## HfVGaN (#164)
r2SCAN meta-GGA results
Hf 5d PDOS per atom integrated over occupied states: 2.8
normalized first moment of the occupied Hf 5d projected density of states about EF: -3.20 eV
V 3d PDOS per atom integrated over occupied states: 3.7
normalized first moment of the occupied V 3d projected density of states about EF: -2.27 eV
Ga 4s PDOS per atom integrated over occupied states: 1.2
normalized first moment of the occupied Ga 4s projected density of states about EF: -6.35 eV

## K₂YbHgF₆ (#5)
r2SCAN meta-GGA results
K 3p PDOS per atom integrated over occupied states: 6.0
normalized first moment of the occupied K 3p projected density of states about EF: -13.17 eV
Yb 5d PDOS per atom integrated over occupied states: 1.0
normalized first moment of the occupied Yb 5d projected density of states about EF: -5.06 eV
Yb 4f PDOS per atom integrated over occupied states: 13.1
normalized first moment of the occupied Yb 4f projected density of states about EF: -1.86 eV